DFT results

Compound & Space group & Case & Theory & Remark & Result \\
\hline
SrSiN$_2$ & P2$_1$/c, monoclinic & holes in the valence band & r2SCAN + SOC & - & peak τ-scaled power factor σS²/τ at 300 K 11 ×10¹⁰ W/(m K² s); peak τ-scaled power factor σS²/τ at 600 K 29 ×10¹⁰ W/(m K² s); peak τ-scaled power factor σS²/τ at 900 K 42 ×10¹⁰ W/(m K² s) \\
LaRhTeO6 & P-31c & holes & r2SCAN + SOC & The holes are so heavy that they may hop rather than move in bands, which the calculation assumes & peak τ-scaled power factor σS²/τ at 300 K 9.2 ×10¹⁰ W/(m K² s); peak τ-scaled power factor σS²/τ at 600 K 9.7 ×10¹⁰ W/(m K² s); peak τ-scaled power factor σS²/τ at 900 K 9.7 ×10¹⁰ W/(m K² s) \\
InSiS3 & C2/m & electrons & HSE06 + SOC & - & maximum PF/τ at 300 K with a Seebeck coefficient of at least 100 μV/K in magnitude 9.3 ×10¹⁰ W/(m K² s) \\
kalicinite (KHCO$_3$) & - & conduction electrons & r2SCAN + SOC & - & peak τ-scaled power factor σS²/τ at 300 K 4.2 ×10¹⁰ W/(m K² s); peak τ-scaled power factor σS²/τ at 600 K 9.2 ×10¹⁰ W/(m K² s); peak τ-scaled power factor σS²/τ at 900 K 17 ×10¹⁰ W/(m K² s) \\
B1 ZnO & - & holes in the valence band & HSE06 + SOC & - & peak τ-scaled power factor σS²/τ at 300 K 130 ×10¹⁰ W/(m K² s); peak τ-scaled power factor σS²/τ at 600 K 220 ×10¹⁰ W/(m K² s); peak τ-scaled power factor σS²/τ at 900 K 280 ×10¹⁰ W/(m K² s) \\
Na$_4$P$_2$S$_6$ & C2/m, monoclinic & holes in the valence band & r2SCAN + SOC & - & peak τ-scaled power factor σS²/τ at 300 K 10 ×10¹⁰ W/(m K² s); peak τ-scaled power factor σS²/τ at 600 K 20 ×10¹⁰ W/(m K² s); peak τ-scaled power factor σS²/τ at 900 K 26 ×10¹⁰ W/(m K² s) \\
Sr$_2$BiInO$_6$ & P2$_1$/c, monoclinic & conduction electrons & HSE06 + SOC & - & peak τ-scaled power factor σS²/τ at 300 K 2.7 ×10¹⁰ W/(m K² s); peak τ-scaled power factor σS²/τ at 600 K 7.6 ×10¹⁰ W/(m K² s); peak τ-scaled power factor σS²/τ at 900 K 14 ×10¹⁰ W/(m K² s) \\
Ba2BiInS5 & Cmc21 & holes & HSE06 + SOC & - & peak τ-scaled power factor σS²/τ at 300 K 9.6 ×10¹⁰ W/(m K² s); peak τ-scaled power factor σS²/τ at 600 K 20 ×10¹⁰ W/(m K² s); peak τ-scaled power factor σS²/τ at 900 K 25 ×10¹⁰ W/(m K² s) \\
β-Sn$_2$P$_2$O$_7$ & P$\bar{1}$, triclinic & holes in the valence band & HSE06 + SOC & The holes are so heavy that they may hop rather than move in bands, which the calculation assumes & peak τ-scaled power factor σS²/τ at 300 K 3.0 ×10¹⁰ W/(m K² s); peak τ-scaled power factor σS²/τ at 600 K 3.2 ×10¹⁰ W/(m K² s); peak τ-scaled power factor σS²/τ at 900 K 4.3 ×10¹⁰ W/(m K² s) \\
chalcopyrite LiGaTe$_2$ & - & holes in the valence band & r2SCAN + SOC & - & maximum PF/τ at 300 K with a Seebeck coefficient of at least 100 μV/K in magnitude 5.3 ×10¹⁰ W/(m K² s) \\
CaBi$_6$V$_4$O$_{20}$ & P$\bar{1}$, triclinic & holes in the valence band & HSE06 + SOC & - & peak τ-scaled power factor σS²/τ at 300 K 8.9 ×10¹⁰ W/(m K² s); peak τ-scaled power factor σS²/τ at 600 K 9.3 ×10¹⁰ W/(m K² s); peak τ-scaled power factor σS²/τ at 900 K 9.2 ×10¹⁰ W/(m K² s) \\
InGa$_7$Sb$_8$ & F$\bar{4}$3m, cubic & holes in the valence band & r2SCAN + SOC & The undoped crystal's own electrons and holes change the coefficient by 10 μV/K or more up to 10¹⁸ per cm³ at 300 K, up to 10¹⁹ at 600 K and up to 10¹⁹ at 900 K, and the second set's often at heavier doping and lower temperature too. Those values, of which some even have their sign reversed, hang on the gap, and on giving electrons and holes the same relaxation time. r2SCAN usually makes a gap too narrow. HSE06 gives these bands a gap of 0.42 eV & maximum PF/τ at 300 K with a Seebeck coefficient of at least 100 μV/K in magnitude 3.9 ×10¹⁰ W/(m K² s); maximum PF/τ at 600 K with a Seebeck coefficient of at least 100 μV/K in magnitude 13 ×10¹⁰ W/(m K² s); maximum PF/τ at 900 K with a Seebeck coefficient of at least 100 μV/K in magnitude 30 ×10¹⁰ W/(m K² s) \\
Ba3(PO4)2 & R-3m & electrons & r2SCAN + SOC & - & peak τ-scaled power factor σS²/τ at 300 K 12 ×10¹⁰ W/(m K² s); peak τ-scaled power factor σS²/τ at 600 K 31 ×10¹⁰ W/(m K² s); peak τ-scaled power factor σS²/τ at 900 K 49 ×10¹⁰ W/(m K² s) \\
C$_2$H$_6$Ag$_2$N$_{12}$ & C2/c, monoclinic & conduction electrons & r2SCAN + SOC & The undoped crystal's own electrons and holes change the coefficient by 10 μV/K or more up to 10¹⁹ per cm³ at 600 K and up to 10²⁰ at 900 K, and the second set's often at heavier doping and lower temperature too. Those values, of which some even have their sign reversed, hang on the gap, and on giving electrons and holes the same relaxation time. r2SCAN usually makes a gap too narrow. HSE06 gives these bands a gap of 1.70 eV; The electrons are so heavy that they may hop rather than move in bands, which the calculation assumes & peak τ-scaled power factor σS²/τ at 300 K 3.2 ×10¹⁰ W/(m K² s); peak τ-scaled power factor σS²/τ at 900 K 2.1 ×10¹⁰ W/(m K² s) \\
CaZrTeO6 & P-31c & holes & HSE06 + SOC & The holes are so heavy that they may hop rather than move in bands, which the calculation assumes & peak τ-scaled power factor σS²/τ at 300 K 21 ×10¹⁰ W/(m K² s); peak τ-scaled power factor σS²/τ at 600 K 22 ×10¹⁰ W/(m K² s); peak τ-scaled power factor σS²/τ at 900 K 22 ×10¹⁰ W/(m K² s) \\
Na$_2$PdH$_4$ & I4/mmm, tetragonal & conduction electrons & r2SCAN + SOC & - & peak τ-scaled power factor σS²/τ at 300 K 7.1 ×10¹⁰ W/(m K² s); peak τ-scaled power factor σS²/τ at 600 K 23 ×10¹⁰ W/(m K² s); peak τ-scaled power factor σS²/τ at 900 K 44 ×10¹⁰ W/(m K² s) \\